{"compound": "ScCoGe", "space_group": "P-62m, No. 189", "system": "double counting: fixed, bands: r2scan, kelvin: 600", "method": "r2SCAN+DMFT at 600 K with a fixed double counting", "remark": "with mostly assumed scattering", "paramagnet's electronic thermal conductivity at 600 K by DMFT [W/(m K)]": 17.7}